Calculated properties

| Formula | Space group | System | Functional | Remark | Result |
|---|---|---|---|---|---|
| CoFeBrCl4 | No. 12 | - | r²SCAN+U+rVV10 | - | conduction-band effective mass 25.00 m0 |
| Ba2Sr(BO3)2 | No. 12 | - | DFT-r2SCAN | - | n-type DOS effective mass 0.69 m0; conduction-band effective DOS at 300 K 1.4e+19 cm^-3; energy of the next conduction band above the lowest one 1.06 eV; valence-band hole effective mass 2.9 m0; density of states effective mass of holes 5.4 m0; 300 K effective density of valence-band states NV 3.2e+20 cm^-3 |
| Sc2Br2Cl | No. 12 | - | r²SCAN+rVV10 shifted to the HSE06 gap | - | calculated absorption edge offset above Eg 0.06 eV; energy at which direct absorption first reaches 10 per micrometre 1.52 eV; linear absorption coefficient (direct transitions, 589 nm) 26 per μm; photovoltaic efficiency limit of a 0.5 μm film from direct optical transitions 30.7 % |
| PtAlTaO6 | P42nm | - | DFT-r2SCAN | signs depend on the cell's orientation | piezoelectric modulus e15 0.25 C/m2; piezoelectric modulus e31 0.15 C/m2; piezoelectric modulus e33 -0.72 C/m2 |
| Ag3IrF6 | No. 14 | - | DFT-r2SCAN | - | C11 71.7 GPa; C12 72.2 GPa; C13 50.1 GPa; C22 84.1 GPa; C23 53.1 GPa; C33 56.4 GPa |
| BSF | Amm2 | - | r²SCAN+D3(BJ) | - | lowest q = 0 optical phonon frequency ν_opt (minus sign if imaginary) 94.77 cm^-1 |
| GaCrS3 | No. 15 | - | DFT-r2SCAN | - | C46 7.6 GPa |
| TmPaSe4 | No. 12 | - | DFT-HSE06 | 4f levels left out | calculated smallest valence-to-conduction band separation at the same k-point 2.00 eV; calculated SOC-corrected band gap 1.69 eV; calculated minimum vertical band gap in the presence of SOC 1.82 eV |
| CuMg2O3 | P4/nmm | - | r²SCAN+U+rVV10 | - | maximum atomic magnetic moment μ_max 0.66 μB; Js 0.00 T; energy gain of the FM state over the most stable alternative spin configuration -100 meV per magnetic atom |
| Na2MnF6 | P-31m | - | DFT-HSE06 | doubtful | conduction-band effective mass 3.34 m0 |
| KMn5Se8 | C2/m | - | DFT-r2SCAN | - | atomic volume 22.4 Å³/atom |
| Fe2CoIr9 | No. 123 | - | DFT-r2SCAN | - | Fe-3d N(EF) per eV per Fe atom 0.48; Co-3d N(EF) per eV per Co atom 0.63; Ir-5d N(EF) per eV per Ir atom 0.79 |
| Sc4ZrNi2Bi | No. 69 | Pb on the Bi site, 1 in 4 | HISS | - | DOS within ~0.4 eV of EF 0.638 states/eV per atom |
| Au3AlBi2 | No. 6 | - | DFT-r2SCAN | - | density of states at the Fermi level 0.35 per eV per atom |
| ScCu4 | No. 87 | - | DFT-r2SCAN | - | reflectance at a wavelength of 450 nm 52 %; reflectance at a wavelength of 550 nm 59 %; reflectance at a wavelength of 633 nm 62 %; reflectance at a wavelength of 650 nm 63 % |
| ScCuSn (10-13) | No. 186 | - | DFT-r2SCAN | - | surface energy 1.41 J/m^2 |
| C24H26Cd2N4O10 | P-1 | - | r²SCAN+rVV10 | - | hull distance 116 meV atom⁻¹; cohesive energy of the solid 4.92 eV per atom; D_calc 2.03 g/cm^3 |
| chalcopyrite CdSnSb2 | - | - | r²SCAN+rVV10 | - | averaged Cd self-IFC 80 N/m; averaged Sn self-IFC 134 N/m; averaged Sb self-IFC 124 N/m |
| TlCoVS3 | P21/m | - | DFT-r2SCAN | - | hole effective mass along the b axis 1.2 m0; hole effective mass along the a axis 5.7 m0 |
| CaMoN3 | No. 12 | free holes | HSE06 with spin–orbit coupling | - | max. power factor/τ (T = 300 K) 36 ×10¹⁰ W/(m K² s); max. power factor/τ (T = 600 K) 46 ×10¹⁰ W/(m K² s); max. power factor/τ (T = 900 K) 48 ×10¹⁰ W/(m K² s) |
| Sr3AgGa2 | No. 65 | - | DFT-r2SCAN | - | C44 25.2 GPa; C55 27.7 GPa; C66 5.2 GPa |
| Ag3Mn(IO3)6 | No. 2 | - | DFT-r2SCAN | - | hull distance 10 meV atom⁻¹; cohesive energy of the solid 2.97 eV per atom; D_calc 5.70 g/cm^3; formation energy with SOC -0.441 eV per atom |
| Sc2Cu2Ga | No. 127 | +2.4% uniaxial strain along [110] | DFT-r2SCAN | - | average strain perpendicular to the loading direction -0.770 % |
| mcbirneyite (Cu3V2O8) | - | - | DFT-r2SCAN | - | EFG tensor eigenvalue Vzz for V -2.02 ×10²¹ V/m²; EFG asymmetry parameter η at the V site 0.31; V quadrupolar coupling constant CQ (absolute value) 2.54 MHz; frequency of the uppermost V NQR line 0.538 MHz |